r²SCAN predicts that the (01-18) surface of Ba3V2O8 (space group R-3m) has an E_surf of 0.66 J m-2.
r²SCAN+U+rVV10 gives Br6CrTi (space group C2/c) an antiferromagnetic ordering temperature of 14 K, a mean-field transition temperature T_MF of 44 K, a Θ_CW of 21 K, a spin wave (SW) bandwidth W_SW of 32 meV, a largest spin-wave velocity of 1.2 km/s and a lowest magnon velocity of 0.35 km/s.
r²SCAN gives the (01-11) surface of V2C (space group P-3m1) (ending in V over C) a half the trace of the surface stress tensor (tensile positive) of 2.0 N/m.
HSE predicts that Cs3SO4F (space group P-43m) has a heat of formation of -2.08 eV atom⁻¹.
r²SCAN+D3(BJ) gives As5P3 (space group P3m1) (uniaxial strain ε = +2% along [11-20]) a volume of 23.4 A^3/atom.
r²SCAN predicts that CoRhSb2 (space group P-3m1) has a total magnetic moment per atom of 0.00 μ_B/atom.
r²SCAN gives FeHfRhSc (space group P4mm) a nearest-neighbour bond length d(Hf–Fe) of 2.67 angstrom, a nearest-neighbour bond length d(Sc–Fe) of 2.76 angstrom and a nearest-neighbour bond length d(Hf–Rh) of 2.79 angstrom.
r²SCAN with HSE06 band edges predicts that O on N's site in AlN (space group F-43m) has a (+1/0) level relative to the valence band maximum of 4.47 eV and a (+1/0) level's depth below the conduction band minimum of 0.08 eV.
r²SCAN predicts that Al3Au4Zr (space group R-3m) has a real part of the dielectric function at 633 nm of -5.5 and an absorptive part ε_2 of the complex permittivity for 633 nm light of 27.
r²SCAN+rVV10 predicts that CuLaSb2 (space group P4/nmm) has an interband ε_2 averaged over 800–2500 nm of 15.
r²SCAN predicts that Ca4N4Ti (space group P-1) has an energy above hull (E_hull) of 0.0 meV per atom, an atomisation energy per atom of 4.93 eV atom⁻¹ and a volumetric mass density of 3.11 g/cm3.
rev-vdW-DF2 predicts that BaIrO6Rh (space group P312) has an average DOS within approximately ±0.2 eV of the Fermi level of 0.655 states/eV per atom.
r²SCAN gives Al8Ni6Zn (space group R-3) a real part of the dielectric function at 633 nm of 1.3 and an absorptive part ε_2 of the complex permittivity for 633 nm light of 14.
DFT-LDA gives Mg2GeO4 (space group Fd-3m) a calculated energy gap of 3.48 eV. In experiments on Mg2GeO4 (spinel, Fd-3m), the optical gap is 5.1 eV (film, spectroscopic ellipsometry).
r²SCAN+rVV10 with HSE06 band edges gives V_As in As2Mg2Sr (space group P-3m1) (in the growth limit that most favours this defect) (remark: further charges may be stable) a formation energy in the +3 charge state with the Fermi level at the valence band maximum of 0.10 eV, a formation energy in the +2 charge state with the Fermi level at the valence band maximum of -0.15 eV, a formation energy in the +1 charge state with the Fermi level at the valence band maximum of 0.16 eV and a formation energy in the 0 charge state with the Fermi level at the valence band maximum of 2.08 eV.
r²SCAN predicts that a sheet of WMoS3Se (+2% uniaxial strain in its plane, at right angles to a shortest lattice vector) (remark: doubtful) has an electron affinity (EA) of 4.50 eV.